crystal, symmetry, case, method, remark, result
HfTiZnGa, I-4m2, -, DFT-LDA, -, lowest q = 0 optical phonon frequency ν_opt (minus sign if imaginary) 158.3 1/cm
orthorhombic Y2FeSbO7, Imma, -, r2SCAN+U, -, vibrational Helmholtz free energy at 50 K 66 meV atom⁻¹; vibrational Helmholtz free energy at 100 K 64 meV atom⁻¹; vibrational Helmholtz free energy at 200 K 56 meV atom⁻¹; vibrational Helmholtz free energy at 298 K 40 meV atom⁻¹; vibrational Helmholtz free energy at 600 K -46 meV atom⁻¹; vibrational Helmholtz free energy at 1000 K -215 meV atom⁻¹
Zr6Ge2Si, P-62m, -, r²SCAN, -, mean Zr Bader volume 17.5 Å^3; mean Ge Bader volume 26.2 Å^3; mean Si Bader volume 24.0 Å^3
tetragonal Al2BP3, I-4m2, -, GGA-PBEsol, -, volume per atom 17.2 Å^3/atom
beta-barium orthotitanate, -, "substitutional N impurity at the O site, reduced coordinates (0.28, 0.01, 0.57), position 4e", HSE, further charges may be stable, zero-phonon line for electron capture in charge state 0 3.20 eV; reorganisation energy λ for electron capture by a centre of charge 0 1.07 eV; mean energy of the phonons coupled to electron capture by a center of charge 0 61 meV; lower-bound Huang-Rhys factor for capture of an electron by the defect with charge 0 17.7; classical ΔEb for nonradiative electron capture at charge 0 1.06 eV; emission maximum assuming radiative electron capture by a center of charge 0 2.13 eV
triclinic iron(III) metaphosphate (FeP3O9), P-1, -, r2SCAN+U, -, Vzz at the Fe nucleus -5.93 ×10²¹ V/m²; electric field gradient asymmetry η at the iron nucleus 0.39
YPd2Zn, P63/mmc, -, GGA-PBEsol, -, DOS within ~0.2 eV of EF 0.458 states/eV per atom; energy per atom referenced to the Pmma structure -119.7 meV atom⁻¹
monoclinic PuGeF7, P21, -, r2SCAN+U, -, energy above the ground-state hull 0.0 meV atom⁻¹; crystallographic density Dx 5.74 g cm⁻³
FeCoNi3, P3m1, "Ga substituting for Ni (site 6 of 6), 16.7% Ga", r²SCAN, -, DOS within ~0.4 eV of EF 0.901 states/eV per atom; near-EF spin polarization -66.04 %; total spin magnetic moment of the cell 12.08 Bohr magnetons; maximum site-projected spin moment 2.811 Bohr magnetons
zinc telluride (ZnTe), -, vacancy–P defect pair (V_Te–P_Te), HSE, P_Te–v_Te can rearrange into a lower defect; shallow levels aren't counted, highest stable charge state 1 e
triclinic zinc metavanadate (ZnV2O6), P-1, -, r²SCAN, -, number of 3d electrons per zinc atom in filled states 9.9; normalized first moment of the occupied Zn 3d projected density of states about the VBM -4.21 eV; number of 3d electrons per vanadium atom in filled states 2.9; normalized first moment of the occupied V 3d projected density of states about the VBM -3.37 eV; number of 2p electrons per oxygen atom in filled states 4.8; normalized first moment of the occupied O 2p projected density of states about the VBM -2.60 eV
monoclinic C10H6N2S2, C2/c, -, r2SCAN+rVV10, -, electron effective mass 1.00 m_e
tetragonal silver gallium sulfide, -, "biaxial ε∥ = -3%, (001) plane", GGA-PBEsol, -, lowest q = 0 optical phonon frequency ν_opt (minus sign if imaginary) 34.54 1/cm
tetragonal AlAs2GaN4, I-4, -, r²SCAN, -, R(589 nm) 31.89 %; n at 589 nm 2.598; k at 589 nm 1.520; n at 193 nm 2.067; k at 193 nm 2.019
orthorhombic Hf4NiRu3, Pmmm, -, r²SCAN, -, D(EF) 0.29 per eV per atom
hexagonal lanthanum oxide, -, N interstitial defect, r2SCAN with HSE06 band edges, further charges may be stable, no. of unpaired electrons for defect charge +3 0.00; no. of unpaired electrons for defect charge +2 1; no. of unpaired electrons for defect charge +1 2; no. of unpaired electrons for defect charge 0 1; no. of unpaired electrons for defect charge -1 0.00; no. of unpaired electrons for defect charge -3 0.00